First-principles data

[BLYP] Cu5NiSn2 (space group Pmm2): unit cell volume (Z = 1) = 123.1 Å³
[r²SCAN] Se8 Th1 Y6 (space group Cmmm, No. 65): unit cell volume = 764.1 Å³, number of atoms in the cell = 30
[PET-MAD-S 1.6 (machine-learned potential)] ordered Sc₀.₆Ga₀.₄N (space group I-4m2, No. 119): unit cell volume (20 atoms) = 262.9 Å³
[r²SCAN] Co2 Pd1 (space group P-3m1, No. 164): unit cell volume (Z = 1) = 36.96 Å³, volume per atom = 12.32 Å³
[GGA-PBE] H4 Li4 Rh1 (space group I4/m, No. 87): unit cell volume (18 atoms) = 162.0 Å³
[r²SCAN] Ag3BiSe4 (space group P-43m): unit cell volume (Z = 1) = 226.0 Å³
[GGA-PBEsol] C4 Hf1 Si2 W1 (space group P3m1, No. 156): unit cell volume (Z = 1) = 97.10 Å³
[r²SCAN] X2-Sc₂SiO₅: unit cell volume = 750.1 Å³, number of formula units Z = 8
[MS2] α-Ta2C (space group P-3m1): unit cell volume = 40.80 Å³, number of atoms in the cell = 3
[r²SCAN] Ba2 Co1 Cu1 N2 (space group P2₁/m, No. 11): unit cell volume (Z = 2) = 251.6 Å³
[r²SCAN] N3 Ti2 Zr1 (space group P4/nmm, No. 129): unit cell volume (Z = 2) = 125.7 Å³
[r2SCAN+D3(BJ)] H2 O3 Si2 (space group R-3, No. 148): unit cell volume (hexagonal axes, Z = 12) = 1003 Å³, volume per atom = 11.95 Å³